Simulation summary

[revPBE] Ti2AlC MAX phase (P63/mmc): total magnetic moment per formula unit = 0.00 μB
[r2SCAN meta-GGA] Sr2Ce2O5 (Pbam) (remark: the magnetic order is undecided): total magnetic moment per formula unit = 2.00 μB